Computed values

formula	space group	system	functional	remark	result
Sc5Ge0.75Si2.25	P63/mcm	random solid solution	r²SCAN	-	ΔH_mix -0.1 meV atom⁻¹; symmetric Margules parameter W -0.002 eV per shared site; density 3.60 g/cm3; relative volume deviation from Vegard's law 0.0 %
RuxGe1−xO2 (x = 0.25)	P42/mnm	random solid solution	r²SCAN	-	ΔH_mix 18.6 meV atom⁻¹; symmetric Margules parameter W 0.297 eV per shared site; density 6.41 g/cm3; relative volume deviation from Vegard's law 0.6 %
Cu2Cd0.25Mn0.75SnS4	I-42m	random solid solution	r²SCAN	-	ΔH_mix 0.9 meV atom⁻¹; symmetric Margules parameter W 0.040 eV per shared site; density 4.48 g/cm3; relative volume deviation from Vegard's law -0.1 %
La0.5Bi1.5Sn2O7	Fd-3m	random alloy	r²SCAN	The cell didn't keep the structure that is given, since the atoms of one kind of site moved 0.29 Å together, so its values are those of a distorted form	ΔH_mix -15.9 meV atom⁻¹; symmetric Margules parameter W -0.467 eV per shared site; density 7.91 g/cm3; relative volume deviation from Vegard's law 1.8 %
HfxMg1−xRh (x = 0.5)	Pm-3m	random solid solution	r²SCAN	-	ΔH_mix -200.3 meV atom⁻¹; symmetric Margules parameter W -1.602 eV per shared site; density 10.61 g/cm3; relative volume deviation from Vegard's law 0.2 %
(GaxSc1−x)2O3 (x = 0.625)	C2/m	random solid solution	r²SCAN	-	ΔH_mix 50.1 meV atom⁻¹; symmetric Margules parameter W 0.534 eV per shared site; density 5.07 g/cm3; relative volume deviation from Vegard's law -0.3 %
W1−xVx (x = 0.5)	Im-3m	random solid solution	r²SCAN	-	ΔH_mix -66.0 meV atom⁻¹; symmetric Margules parameter W -0.264 eV per shared site; density 13.38 g/cm3; relative volume deviation from Vegard's law 0.2 %
CuAlxGa1−xSe2 (x = 0.25)	I-42d	random solid solution	r²SCAN	-	ΔH_mix 0.5 meV atom⁻¹; symmetric Margules parameter W 0.012 eV per shared site; density 5.35 g/cm3; relative volume deviation from Vegard's law 0.0 %
LuxY1−xVO3 (x = 0.625)	Pnma	random solid solution	r2SCAN+U	-	ΔH_mix 1.3 meV atom⁻¹; symmetric Margules parameter W 0.029 eV per shared site; net spin moment ms 0.40 μ_B/atom; density 7.25 g/cm3; relative volume deviation from Vegard's law 0.0 %
ZnxPb1−xTe (x = 0.943)	F-43m	random solid solution	r2SCAN+rVV10	-	ΔH_mix 19.0 meV atom⁻¹; symmetric Margules parameter W 0.704 eV per shared site; density 5.78 g/cm3; relative volume deviation from Vegard's law -0.5 %
Al3FeC3	R-3m	random alloy	r²SCAN	-	ΔH_mix 108.2 meV atom⁻¹; symmetric Margules parameter W 1.010 eV per shared site; density 3.60 g/cm3; relative volume deviation from Vegard's law 3.4 %
Pt(Se1−xSx)2 (x = 0.8855)	P-3m1	random solid solution	r2SCAN+rVV10	-	ΔH_mix 3.2 meV atom⁻¹; symmetric Margules parameter W 0.047 eV per shared site; density 7.85 g/cm3; relative volume deviation from Vegard's law 0.4 %
Gd0.25Bi0.75VO4	I41/amd	random alloy	r²SCAN	-	ΔH_mix 0.8 meV atom⁻¹; symmetric Margules parameter W 0.027 eV per shared site; net spin moment ms 0.00 μ_B/atom; density 6.07 g/cm3; relative volume deviation from Vegard's law 0.0 %
(YxSc1−x)2O3 (x = 0.625)	Ia-3	random solid solution	r²SCAN	-	ΔH_mix 28.8 meV atom⁻¹; symmetric Margules parameter W 0.308 eV per shared site; density 4.66 g/cm3; relative volume deviation from Vegard's law 0.1 %
In1.75Ga5.25Te10	R32	random solid solution	r2SCAN+rVV10	-	ΔH_mix 4.1 meV atom⁻¹; symmetric Margules parameter W 0.053 eV per shared site; density 5.50 g/cm3; relative volume deviation from Vegard's law 0.3 %
VxNi1−xB (x = 0.233)	Cmcm	random solid solution	r²SCAN	-	ΔH_mix 64.3 meV atom⁻¹; symmetric Margules parameter W 0.719 eV per shared site; density 6.83 g/cm3; relative volume deviation from Vegard's law 1.0 %
DyCoxRu1−xSi (x = 0.75)	Pnma	random solid solution	r²SCAN	-	ΔH_mix 5.3 meV atom⁻¹; symmetric Margules parameter W 0.084 eV per shared site; density 8.57 g/cm3; relative volume deviation from Vegard's law 0.0 %